Computed values

According to r2SCAN meta-GGA, AlMo2O8Rb (#164) has an average net Bader charge per Rb atom of 0.90 e, an average net Bader charge per Al atom of 2.62 e, an average net Bader charge per Mo atom of 2.75 e and an average net Bader charge per O atom of -1.13 e.

According to r2SCAN meta-GGA, B6CaNi12 (#166) has an average net Bader charge per Ca atom of 1.46 e, an average net Bader charge per Ni atom of 0.01 e and an average net Bader charge per B atom of -0.27 e.

At the r2SCAN meta-GGA level, Ga4NiPtSc2 (#38) shows an average net Bader charge per Sc atom of 1.58 e, an average net Bader charge per Ni atom of -0.89 e, an average net Bader charge per Pt atom of -1.75 e and an average net Bader charge per Ga atom of -0.13 e.

According to r2SCAN meta-GGA, Li2Mg2O11Si4 (#2) has an average net Bader charge per Li atom of 0.91 e, an average net Bader charge per Mg atom of 1.77 e, an average net Bader charge per Si atom of 3.33 e and an average net Bader charge per O atom of -1.70 e.

According to r2SCAN+U+rVV10, Cl5Fr2MoO (#107) has an average net Bader charge per Fr atom of 0.90 e, an average net Bader charge per Mo atom of 2.29 e, an average net Bader charge per O atom of -0.81 e and an average net Bader charge per Cl atom of -0.66 e.

At the r2SCAN+rVV10 level, BiCl5CsCu (#15) shows an average net Bader charge per Cs atom of 0.88 e, an average net Bader charge per Bi atom of 1.72 e, an average net Bader charge per Cu atom of 0.70 e and an average net Bader charge per Cl atom of -0.66 e.

At the r2SCAN meta-GGA level, Ag2Mg5 (#72) shows an average net Bader charge per Mg atom of 1.38 e and an average net Bader charge per Ag atom of -3.45 e.

At the r2SCAN meta-GGA level, Ca2La3N4 (C2/m) shows an average net Bader charge per Ca atom of 1.36 e, an average net Bader charge per La atom of 1.59 e and an average net Bader charge per N atom of -1.87 e.

According to r2SCAN meta-GGA, AuCa4Mg (#216) has an average net Bader charge per Ca atom of 1.15 e, an average net Bader charge per Mg atom of -1.79 e and an average net Bader charge per Au atom of -2.80 e.

According to r2SCAN meta-GGA, CrH6Rb3 (#225) has an average net Bader charge per Rb atom of 0.80 e, an average net Bader charge per Cr atom of 1.26 e and an average net Bader charge per H atom of -0.61 e.

At the r2SCAN meta-GGA level, As2CaMnRu (#119) shows an average net Bader charge per Ca atom of 1.44 e, an average net Bader charge per Mn atom of 0.74 e, an average net Bader charge per Ru atom of -0.38 e and an average net Bader charge per As atom of -0.90 e.

According to r2SCAN+rVV10, KLi2S4V (#40) has an average net Bader charge per K atom of 0.88 e, an average net Bader charge per Li atom of 0.88 e, an average net Bader charge per V atom of 1.58 e and an average net Bader charge per S atom of -1.05 e.

According to r2SCAN meta-GGA, Sr3Al3Ge2 (Cmcm) has an average net Bader charge per Sr atom of 1.33 e and an average net Bader charge per Ge atom of -2.29 e.

According to r2SCAN meta-GGA, AcAg3O12Sc4 (#204) has an average net Bader charge per Ag atom of 1.19 e, an average net Bader charge per Sc atom of 2.11 e, an average net Bader charge per Ac atom of 2.26 e and an average net Bader charge per O atom of -1.19 e.

According to r2SCAN+rVV10, Cl4KNaRb2 (#74) has an average net Bader charge per Rb atom of 0.84 e, an average net Bader charge per K atom of 0.84 e, an average net Bader charge per Na atom of 0.90 e and an average net Bader charge per Cl atom of -0.86 e.

At the r2SCAN meta-GGA level, AgCaF4 (#88) shows an average net Bader charge per Ag atom of 1.24 e, an average net Bader charge per Ca atom of 1.70 e and an average net Bader charge per F atom of -0.74 e.

At the r2SCAN+rVV10 level, C4H4N2O3 (#14) shows an average net Bader charge per C atom of 1.26 e, an average net Bader charge per H atom of 0.33 e, an average net Bader charge per O atom of -1.24 e and an average net Bader charge per N atom of -1.34 e.

At the r2SCAN+rVV10 level, MgTe (F-43m) shows an average net Bader charge per Mg atom of 1.61 e and an average net Bader charge per Te atom of -1.61 e.

At the r2SCAN+rVV10 level, C10H8AgClN2 (#15) shows an average net Bader charge per Ag atom of 0.61 e, an average net Bader charge per C atom of 0.19 e, an average net Bader charge per N atom of -1.29 e, an average net Bader charge per H atom of 0.09 e and an average net Bader charge per Cl atom of -0.71 e.

According to r2SCAN+rVV10, C12H20CuN10O6 (#2) has an average net Bader charge per Cu atom of 1.18 e, an average net Bader charge per C atom of 0.44 e, an average net Bader charge per O atom of -0.59 e, an average net Bader charge per N atom of -0.69 e and an average net Bader charge per H atom of 0.20 e.

According to r2SCAN+rVV10, C12H34Cl2N4O2P2Pt (#2) has an average net Bader charge per Cl atom of -0.78 e.

According to r2SCAN meta-GGA, GaInSn2 (#123) has an average net Bader charge per In atom of 0.14 e, an average net Bader charge per Ga atom of -0.05 e and an average net Bader charge per Sn atom of -0.05 e.

At the r2SCAN+rVV10 level, AgCl3CsTl (#11) shows an average net Bader charge per Cs atom of 0.86 e, an average net Bader charge per Tl atom of 0.71 e, an average net Bader charge per Ag atom of 0.54 e and an average net Bader charge per Cl atom of -0.71 e.

At the r2SCAN+U level, marokite (CaMn2O4) shows an average net Bader charge per Ca atom of 1.58 e, an average net Bader charge per Mn atom of 1.78 e and an average net Bader charge per O atom of -1.29 e.